DFT results

formula	space group	theory	result
ThRh2P2	P4/nmm	r2SCAN	density 9.92 g/cm³; energy above competing phases -29 meV/atom; cohesive energy 5.97 eV/atom; states at Fermi level 0.28 per eV per atom
cubic WRe2Al	Fm-3m, No. 225	r2SCAN	density 16.38 g/cm³; energy above competing phases 47 meV/atom; states at Fermi level 0.47 per eV per atom
triclinic Cs2Zn3N2S	P-1, No. 2	r2SCAN	density 4.27 g/cm³; energy above competing phases 60 meV/atom; cohesive energy 2.71 eV/atom
triclinic RbCoI4	P-1, No. 2	r2SCAN+U+rVV10	density 4.33 g/cm³; energy above competing phases 103 meV/atom
MgBeSi	P-6m2	PBEsol	density 2.23 g/cm³; states at Fermi level 0.24 per eV per atom
tetragonal KTi2F6	P4/nmm, No. 129	r2SCAN	density 3.08 g/cm³; energy above competing phases 30 meV/atom; cohesive energy 5.13 eV/atom
A15 V3Ir	Pm-3n, No. 223	r2SCAN	density 10.65 g/cm³; cohesive energy 5.85 eV/atom; states at Fermi level 0.45 per eV per atom
Li2MnTeO6	R-3	r2SCAN	density 4.70 g/cm³; energy above competing phases -30 meV/atom; cohesive energy 4.38 eV/atom